DFT results

We ran r2SCAN+rVV10 on NdSi3O in P-3m1, trigonal (remark: 4f moments left out) and found that its magnetic moment is 0.00 μB/formula unit.
We ran WC on Fe3Co3Si2 in R3m and found that its magnetic moment is 10.13 μB/formula unit.
When Cu2CdSiTe2S2 in Fmm2 is calculated with r²SCAN, the magnetic moment is 0.00 μB/formula unit.
We ran r²SCAN on Sr2ScRuO6 in C2/m and found that its magnetic moment is 0.00 μB/formula unit.